Simulation summary

At the HISS level, Ti2TaNb [Pmm2] (1 + 1 superlattice) shows a calculated band gap of 0.00 eV.

At the r²SCAN level, Zn6InGa2 [P4/mmm] shows a quadrupole coupling size (Ga) of 9.82 MHz and a highest NQR line (Ga) of 4.91 MHz.

According to HSE, NbRh3 [Pm-3m] has a lowest optical phonon at the zone centre (negative if imaginary) of 149.0 cm⁻¹.

At the r2SCAN + SOC level, valence-band holes in gamma-diindium triselenide [No. 169] shows a Seebeck coefficient at 900 K (doping 1e+18 per cm³) of 717 μV/K, a Seebeck coefficient at 900 K (doping 1e+19 per cm³) of 520 μV/K, a Seebeck coefficient at 900 K (doping 1e+20 per cm³) of 324 μV/K and a Seebeck coefficient at 900 K (doping 1e+21 per cm³) of 138 μV/K.

According to r²SCAN, delta-Pd2Al3 has a vibrational free energy (50 K) of 39 meV/atom, a vibrational free energy (100 K) of 37 meV/atom, a vibrational free energy (200 K) of 23 meV/atom, a vibrational free energy (298 K) of -1 meV/atom, a vibrational free energy (600 K) of -116 meV/atom and a vibrational free energy (1000 K) of -328 meV/atom.

At the r2SCAN+rVV10 level, V2OH2F2 [C2/c] shows a largest spin moment on one atom of 1.557 μB.

According to r2SCAN with HSE06 band edges, the point defect N_{O} in Sc3Ga5O12 [No. 230] (remark: further charges may be stable) has an emission width at 300 K (electron capture at charge 0) of 0.72 eV.

According to r2SCAN + SOC, ordered Hf0.5Ti0.5Fe2 [No. 164] has an orbital moments (spins along c, Ti) of -0.012 μB.

At the HSE level, Ba2Ca(VO)2(PO4)4 [No. 7] shows a calculated least direct gap of 3.32 eV and a calculated band gap with spin-orbit coupling of 3.29 eV.

At the r2SCAN+U level, FeIn2TiO6 [No. 1] shows an electrons per atom (filled shells, Fe 3d) of 6.2, a band centre from the valence band top (filled shells, Fe 3d) of -3.36 eV, an electrons per atom (filled shells, In 5s) of 0.5, a band centre from the valence band top (filled shells, In 5s) of -6.56 eV, an electrons per atom (filled shells, In 5p) of 0.7 and a band centre from the valence band top (filled shells, In 5p) of -4.96 eV.

At the r²SCAN level, the oxygen 1s core state in trirutile iron tellurate (reference: IrO2, in space group 136) shows a binding energy from the valence band top of 528.62 eV, a binding energy shift of -1.38 eV, an initial state part of the shift of -2.47 eV and a screening part of the shift of 1.10 eV.

At the r²SCAN level, RaPbTeO6 [No. 149] shows an electron mass (in the ab plane) of 0.40 m_e and an electron mass (along c) of 0.60 m_e.

At the r²SCAN level, SrMgGe [P4/nmm] shows a density of 3.91 g/cm³, a cohesive energy of 3.10 eV/atom and a states at Fermi level of 0.019 per eV per atom.

At the r2SCAN+U level, ZnInMoF6 [No. 149] shows an other spins edge below the valence band top of 0.35 eV and an other spins edge above the conduction band bottom of 0.12 eV.

At the HSE level, Co2Rh3NiAl6 [No. 71] shows a density of states within about 0.4 eV of the Fermi level of 0.314 states/eV per atom.

At the r2SCAN+U level, MgFeF4 [No. 65] shows a formation energy of -3.18 eV per atom.

According to r2SCAN+rVV10, C10H15N3O4 [No. 7] has an elastic constant (C11) of 29.6 GPa, an elastic constant (C12) of 12.7 GPa, an elastic constant (C13) of 15.7 GPa, an elastic constant (C22) of 17.0 GPa, an elastic constant (C23) of 11.4 GPa and an elastic constant (C33) of 20.2 GPa.

At the SG4 level, Ag2HgGeTe4 [No. 82] (+1.5% (001) biaxial strain) shows a lowest optical phonon at the zone centre (negative if imaginary) of 18.36 cm⁻¹.

According to GGA-PBEsol, NaO [C2/m] has a lowest optical phonon at the zone centre (negative if imaginary) of 104.3 cm⁻¹, a mean electronic relative permittivity of 2.503 and a long-wavelength refractive index (mean over directions) of 1.582.

At the HSE level, Li3Ni(AsO4)(CO3) [No. 11] shows a sizes of the largest moments within atomic spheres (Ni) of 1.71 μB.

According to r²SCAN, CoU2S5 [No. 15] has an elastic constant (C44) of 50.0 GPa, an elastic constant (C55) of 55.8 GPa, an elastic constant (C66) of 33.1 GPa, an elastic constant (C15) of 7.6 GPa, an elastic constant (C25) of 7.2 GPa and an elastic constant (C35) of 17.3 GPa.

At the r2SCAN+rVV10 level, gadolinium(III) iodide (GdI3) [No. 148] shows a nearest neighbours (Gd–I) of 3.05 Å.

At the r²SCAN level, copper gallium selenide (CuGaSe2) [No. 156] shows a colour CIELAB (L*) of 61, a colour CIELAB (a*) of 1, a colour CIELAB (b*) of -2 and a colour CIELAB (C*) of 2.

According to r2SCAN+rVV10, NaPtBr5 [No. 15] has a field gradient Vzz (Na) of 0.92 ×10²¹ V/m², a field gradient's asymmetry (Na) of 0.98, a quadrupole coupling size (Na) of 2.30 MHz and a highest NQR line (Na) of 1.32 MHz.